We ran HSE06 hybrid DFT on the (010) InGaAlP3 surface (space group Cc) (5.9 Å slab) and found that its calculated minimum vertical band gap is 1.507 eV.

When Hf3N (space group R-3c) is calculated with r2SCAN meta-GGA, the orbital-resolved DOS at EF for Hf 5d (eV⁻¹ per Hf atom) is 0.75 and the orbital-resolved DOS at EF for N 2p (eV⁻¹ per N atom) is 0.13.